Computed values

Formula  Symmetry  Method  Remark  Total magnetic moment per formula unit [μB]
Ru3Ag2Co2  C2/m  r2SCAN  another spin order may be lower  4.90
KSrBi2O6  I-42m  r2SCAN  -  0.00
MnVO4  P-42_1m  r2SCAN  -  0.00
LiGeSbTe3  P3m1  r2SCAN  -  0.00
cubic perovskite BaSiO3  -  PBE0  -  0.00
VCo5Cu2  I4/mmm  PBEsol  doubtful; another spin order may be lower  4.63
Sc2GaTiO6  R3  r2SCAN+U  the magnetic order is undecided  1.0
Ni3In2Bi5  C2/m  r2SCAN  -  0.00